Simulation summary

rock salt InTe
functional: DFT (r2SCAN)
unit-cell volume (Z = 4): 241.6 Å³
volume per atom: 30.20 Å³

HfTa<sub>4</sub>As<sub>4</sub> (space group I4/m)
functional: DFT (r2SCAN)
unit-cell volume (18 atoms): 341.6 Å³
volume per atom: 18.98 Å³

RuCo<sub>3</sub>Si<sub>8</sub> (space group Cmmm)
functional: PET-OMat-S (machine-learned potential)
unit-cell volume: 325.8 Å³
number of atoms in the cell: 24

SnF<sub>4</sub> (space group C2/c)
functional: CHGNet 0.3.0+D3(BJ) (machine-learned potential)
unit-cell volume (20 atoms): 230.4 Å³

NiAuSn2 (space group Pmmn)
functional: SevenNet-l3i5 (machine-learned potential)
unit-cell volume: 165.8 Å³
number of formula units Z: 2

Pb<sub>2</sub>S<sub>6</sub>O<sub>6</sub>(SO<sub>4</sub>) (space group C2)
functional: DFT (PBE)
unit-cell volume: 750.9 Å³
number of formula units Z: 2

Ta<sub>3</sub>NbO<sub>10</sub> (space group P4mm)
functional: DFT (PBEsol)
unit-cell volume: 263.9 Å³
number of formula units Z: 1

TiIrGa (space group Pnma)
functional: DFT (PBE)
unit-cell volume: 191.3 Å³
number of atoms in the cell: 12

HfMoN<sub>2</sub> (space group Pmma)
functional: r2SCAN+SOC
unit-cell volume: 86.04 Å³
number of formula units Z: 2

MgSnO3 (space group Cmcm)
functional: DFT (r2SCAN)
unit-cell volume: 216.3 Å³
number of formula units Z: 4

Ba<sub>2</sub>NbSnO<sub>6</sub> (space group P4/mmm)
functional: DFT (r2SCAN)
unit-cell volume: 142.6 Å³
number of atoms in the cell: 10
volume per atom: 14.26 Å³

TlTiWO5F (space group Ima2)
functional: HSEsol
unit-cell volume: 532.1 Å³
number of atoms in the cell: 36

BeS (space group P4<sub>2</sub>/mnm)
functional: hybrid DFT (HSE06)
unit-cell volume (8 atoms): 119.8 Å³

TiNbWRu (space group Pmmm)
functional: DFT (r2SCAN)
unit-cell volume: 62.84 Å³
number of formula units Z: 1

MgScInZn (space group Pmmm)
functional: AM05
unit-cell volume: 78.38 Å³
number of formula units Z: 1
volume per atom: 19.59 Å³

BaSrPb<sub>2</sub>O<sub>6</sub> (space group P4/mmm)
functional: DFT (PBEsol)
unit-cell volume: 153.8 Å³
number of atoms in the cell: 10

TiMoSi4C6 (space group Pmm2)
functional: hybrid DFT (HSE06)
unit-cell volume: 133.3 Å³
number of atoms in the cell: 12
volume per atom: 11.11 Å³

Cs2LiRhF6 (space group Fm-3m)
functional: SG4
unit-cell volume: 624.5 Å³
number of atoms in the cell: 40

Li<sub>3</sub>NiC<sub>4</sub> (space group Immm)
functional: DFT (PBEsol)
unit-cell volume (16 atoms): 157.8 Å³
volume per atom: 9.860 Å³

IrAgZnGa (space group F-43m)
functional: PET-OMat-S (machine-learned potential)
unit-cell volume: 242.5 Å³
number of atoms in the cell: 16
volume per atom: 15.16 Å³

V<sub>3</sub>HBr<sub>5</sub> (space group Cmcm)
functional: r2SCAN+U+rVV10
unit-cell volume: 866.9 Å³
number of atoms in the cell: 36

Sr<sub>2</sub>Si<sub>2</sub>S<sub>5</sub>O (space group I4/mmm)
functional: DFT (PBEsol)
unit-cell volume: 359.7 Å³
number of formula units Z: 2

Sc<sub>4</sub>AlC<sub>2</sub>S (space group P-6m2)
functional: DFT (r2SCAN)
unit-cell volume: 133.1 Å³
number of formula units Z: 1

Ca<sub>2</sub>Pd<sub>3</sub>Sb<sub>2</sub> (space group C2/m)
functional: DFT (r2SCAN)
unit-cell volume: 304.6 Å³
number of formula units Z: 2
volume per atom: 21.76 Å³